Crystal, System, Functional, Remark, "Δφ_Bn, doped minus clean interface [eV]"
"interstitially incorporated H at the TiSi2(311)/Si(111) interface, TiSi2 in the C54 phase", sheet concentration of 0.43×10¹⁴ atoms/cm², DFT (r2SCAN), an idealized interface; this method failed its lab check, -0.01
Si(001)/CoSi2(001) heterointerface of the sevenfold type with Ge atoms occupying Si sites, sheet concentration of 1.69×10¹⁴ atoms/cm², DFT (r2SCAN), an idealized interface; this method failed its lab check, -0.01
substitutional As on the Ge site at the NiGe(212)/Ge(001) interface, sheet concentration of 1.55×10¹⁴ atoms/cm², DFT (r2SCAN), the Fermi level reaches a band edge; an idealized interface; this method failed its lab check, -0.10
substitutional In on the Si site at the Sc3Si5(11-20)/Si(001) interface, sheet concentration of 0.56×10¹⁴ atoms/cm², DFT (r2SCAN), an idealized interface; this method failed its lab check, 0.09